Simulation summary

Formula; Symmetry; Theory; Remark; Result
RbK2Tl3I6; C2/m; r2SCAN; -; "volume of the conventional unit cell 1089 Å³; number of formula units Z 2"
CaSr₂SbBr₂Cl; P4/mmm; PET-OMAD-S (machine-learned potential); -; "cell volume V (7 atoms) 238.9 Å³; volume per atom 34.13 Å³"
RbSb₂Te₄; P1̄; r2SCAN+rVV10; -; "unit cell volume 501.6 Å³; number of formula units Z 2; volume per atom 35.83 Å³"
Cs2PtS2; Immm; PBEsol; -; volume of the unit cell (Z = 2) 279.6 Å³
Sr₆Ge; P2₁/c; r2SCAN; -; cell volume (56 atoms) 2669 Å³
LiSc2AuO4; C2/m; SevenNet-l3i5 (machine-learned potential); -; conventional cell volume (Z = 2) 218.1 Å³
NbTa₂HfC₃; R3m; SevenNet-l3i5 (machine-learned potential); -; "volume of the conventional unit cell (hexagonal axes) 269.7 Å³; number of atoms in the cell 21"
Ag₂₃PbHgO₃₂P₇; P1; r2SCANh; -; "cell volume 889.0 Å³; number of atoms in the cell 64; volume per atom 13.89 Å³"
Sn₂NiMg; Cmcm; r2SCAN; -; "cell volume V 315.5 Å³; number of formula units Z 4"
GaAlS₂Se; Cmc2₁; rev-vdW-DF2; -; "unit cell volume 415.5 Å³; number of atoms in the cell 20"
Hf₃In₄O₁₂; P1; r2SCAN; -; "conventional cell volume (19 atoms) 231.9 Å³; volume per atom 12.21 Å³"
FeZnSi₂O₆; C2/c; r2SCAN+U; -; "unit cell volume 453.2 Å³; number of atoms in the cell 40"
WHfN₂; P3m1; PBEsol; -; "unit-cell volume (Z = 1) 51.67 Å³; volume per atom 12.92 Å³"
GaSm₄SbS₉; Aea2; r2SCAN-L; -; cell volume (Z = 8) 2758 Å³
VInP₂Br₂; P6̄m2; PBE+D3(BJ); -; "conventional cell volume 136.9 Å³; number of formula units Z 1"
Si₃Se₄; C2/m; r2SCAN; -; unit cell volume (Z = 2) 295.8 Å³
BiSbSeTe₂; P2/m; r2SCAN+rVV10; -; "unit-cell volume 321.4 Å³; number of atoms in the cell 10"
Mg₅CoO₆; P3m1; PBEsol; -; cell volume V (12 atoms) 140.7 Å³
Al₃MnY₃SiGe; P6̄; MS2; -; cell volume (Z = 1) 173.1 Å³
Zn₂Ag₅; I4/mmm; HSE06; -; "unit-cell volume (Z = 2) 235.9 Å³; volume per atom 16.85 Å³"
MgBe₃O₄; I4̄2m; MACE-MPA-0 (machine-learned potential); -; unit cell volume (16 atoms) 131.1 Å³
NaAg3S2; Fd-3m; r2SCAN; -; "unit cell volume 1910 Å³; number of formula units Z 16; volume per atom 19.90 Å³"
Zr₂La₂O₇; Fd3̄m; r2SCAN; -; unit-cell volume (88 atoms) 1265 Å³
Ba2RhIn2; C2/m; r2SCAN; -; "unit cell volume (Z = 4) 647.0 Å³; volume per atom 32.35 Å³"
GaSb4Te7; P-3m1; r2SCAN+rVV10; -; "conventional cell volume (12 atoms) 376.1 Å³; volume per atom 31.34 Å³"
Nb₂NaRbSe₄; P6₃/mmc; r2SCAN+rVV10; -; "volume of the unit cell 349.6 Å³; number of formula units Z 2"
CaSmCrO4; Cmc21; PBE+U; -; "cell volume 357.0 Å³; number of formula units Z 4; volume per atom 12.75 Å³"
Bi₂ScCa; R3̄m; SevenNet-l3i5 (machine-learned potential); -; "unit-cell volume (hexagonal axes) 371.9 Å³; number of atoms in the cell 12; volume per atom 30.99 Å³"
MoTa₄Ba₃O₁₅; P4/mbm; r2SCAN+U; -; "cell volume 635.7 Å³; number of atoms in the cell 46"
BeCl₂; I4̄3m; PBE0; -; volume of the conventional unit cell (36 atoms) 952.9 Å³
ZnBr₃; C2; vdW-DF2; doubtful: it relaxed to a cell whose proportions differ from the given one's by over 8%; "volume of the conventional unit cell (16 atoms) 546.5 Å³; volume per atom 34.15 Å³"
Pd₃Li₂B; P4₃32; r2SCANh; -; "conventional cell volume 308.9 Å³; number of formula units Z 4"